Simulation summary

Calculations on the point defect Ge_{Al} in tetragonal Sr3AlO4F (I4/mcm) (1 in every 4 substituted) with PET-OMat-S (machine-learned potential) yield a substitution energy of 4.07 eV.
Calculations on tetragonal Mn5FeIr2 (P4/mmm) with r²SCAN yield a volume of 13.6 Å³/atom.